Computed values

crystal  symmetry  theory  result
In7N2P5  #160  GFN1-xTB (tight binding)  volume of the conventional unit cell (hexagonal axes, 42 atoms) 1004 Å³; volume per atom 23.90 Å³
In2ZnLaCd  #119  PET-MAD-S 1.6 (machine-learned potential)  cell volume V (Z = 2) 241.7 Å³
HfSiC2  #156  LDA  volume of the unit cell 50.87 Å³; number of atoms in the cell 4
HfSi5C4Ge2  #25  PBE  volume of the unit cell 174.7 Å³; number of atoms in the cell 12